DFT results

Crystal  Space group  Method  Result
Zr$_3$WN$_4$  Pmm2  r2SCAN+SOC  unit cell volume (8 atoms) 91.50 Å³
K$_3$Br$_2$I  I4/mmm  PBEsol  unit cell volume (12 atoms) 456.7 Å³
SrCuGe  P6$_3$/mmc  PET-OMat-S (machine-learned potential)  unit cell volume 142.3 Å³; number of formula units Z 2
Sr2Ag2PSb  P-6m2  r2SCAN  unit cell volume 156.4 Å³; number of atoms in the cell 6; volume per atom 26.07 Å³
YLu$_2$F$_3$Br$_6$  C2/m  rVV10  unit cell volume (24 atoms) 664.4 Å³; volume per atom 27.69 Å³
BaYZn$_3$GaO$_7$  P6$_3$mc  r2SCAN  unit cell volume (26 atoms) 358.3 Å³; volume per atom 13.78 Å³
Ag$_2$HgBi  F$\bar{4}$3m  PBEsol  unit cell volume 345.2 Å³; number of formula units Z 4; volume per atom 21.57 Å³
Li$_2$MgPb  Fm$\bar{3}$m  r2SCAN  unit cell volume 309.8 Å³; number of formula units Z 4
CsNb$_4$O$_6$  P4/mmm  r2SCAN  unit cell volume 147.5 Å³; number of formula units Z 1
β-SnSe  -  rev-vdW-DF2  unit cell volume (Z = 4) 214.3 Å³
La$_2$InGaO$_6$  R$\bar{3}$  PET-OMat-S (machine-learned potential)  unit cell volume (hexagonal axes) 400.3 Å³; number of formula units Z 3
rock-salt PbSe  Fm-3m  r2SCAN+rVV10  unit cell volume (Z = 4) 231.7 Å³; volume per atom 28.96 Å³
Si$_2$SnGe  P$\bar{4}$m2  LDA  unit cell volume 95.11 Å³; number of atoms in the cell 4
Ga$_2$Se$_2$Te  I4$_1$md  r2SCAN  unit cell volume 583.5 Å³; number of atoms in the cell 20
W$_2$CSi  Pmm2  MACE-MPA-0 (machine-learned potential)  unit cell volume (Z = 1) 53.06 Å³
HfIrSi2  Pmn21  PET-OMat-S (machine-learned potential)  unit cell volume 122.4 Å³; number of atoms in the cell 8; volume per atom 15.30 Å³